When Na9GdGe4S12 (C2) is calculated with DFT-r2SCAN, the formation enthalpy is -1.21 eV/atom.
When MgNiO2 (P4/mmm) is calculated with r2SCAN+U, the hull distance is 0.0 meV/atom and the theoretical density is 5.20 g/cm³.
When half-Heusler ZrCoAs (+2.4% isotropic strain within the (001) plane) is calculated with DFT-PBEsol, the E_strain is 17.83 meV/atom and the mean in-plane stress (negative in compression) is 7.239 GPa.
We ran DFT-r2SCAN on HfZrAg3 (P4/nmm) and found that its mean net atomic charge of Hf from Bader analysis is 0.83 e, its mean net atomic charge of Zr from Bader analysis is 1.47 e and its mean net atomic charge of Ag from Bader analysis is -0.75 e.
We ran r2SCAN+U on CaMn2F10 (C2) (remark: has imaginary modes; without LO-TO splitting) and found that its ω_max(Γ) is 720 1/cm.
When Sr2Pt4CuP3 (P-4m2) is calculated with DFT-r2SCAN, the principal component of the electric field gradient at the strontium site is -0.26 ×10²¹ V/m², the (Vxx − Vyy)/Vzz at the Sr site is 0.81, the abs(CQ) for Sr is 1.94 MHz, the maximum strontium nuclear quadrupole resonance (NQR) frequency is 0.305 MHz, the principal component of the electric field gradient at the copper site is 1.52 ×10²¹ V/m² and the (Vxx − Vyy)/Vzz at the Cu site is 0.00.
When Pm-3m CoGa(110) on P21/c La2Si2O7(011) is calculated with r2SCAN+rVV10 (remark: this method failed a lab check: work of separation), the work of separation is 0.654 J/m^2.
When Ba7SbS5 (Cmcm) is calculated with r2SCAN+rVV10, the density of states at the Fermi energy including spin-orbit interaction is 0.19 per eV per atom.